DFT results

Q: What does DFT-PBEsol give for Li2PdGa (F-43m)?
A: The unit cell volume is 217.1 Å³ and the number of formula units Z is 4.

Q: What does DFT (LDA) give for antiperovskite Sc3InN?
A: The conventional cell volume (5 atoms) is 83.70 Å³.

Q: What does r²SCAN+rVV10 give for Cs2TcI5 (P4/mmm)?
A: The unit cell volume (8 atoms) is 374.5 Å³.

Q: What does PET-OMat-S+D3(BJ) (machine-learned potential) give for AgInCl4 (C2/m)?
A: The conventional cell volume is 301.4 Å³ and the number of atoms in the cell is 12.